DFT results

| compound | symmetry | theory | unit cell volume [Å³] | number of formula units Z |
|---|---|---|---|---|
| tetragonal HgIn2Te4 | P-42m | PET-OMAD-S (machine-learned potential) | 242.2 | 1 |